DFT results

compound & space group & system & method & result & lab value \\
\hline
A-type lanthanum sesquioxide & - & Y–Zr complex (YLa–ZrLa) & HSE06 & transition level above valence band (+1/-1) 4.76 eV; transition level below conduction band (+1/-1) 0.55 eV & - \\
Na2GeO3 (sodium metagermanate) & Cmc21 & - & HSE06 & computed least direct gap 5.16 eV; density 3.31 g/cm³; energy above competing phases -62 meV/atom & density 3.31 g/cm³ (orthorhombic) \\
Pd2Mo3N & P4132 & substitutional S on the N site (SN), 1 of 4 replaced & PBEsol & density of states within about 0.4 eV of the Fermi level 0.571 states/eV per atom & - \\
ZnSiBi2 & I-42d & - & HSE06 & lowest optical phonon at the zone centre (negative if imaginary) 35.47 cm⁻¹ & - \\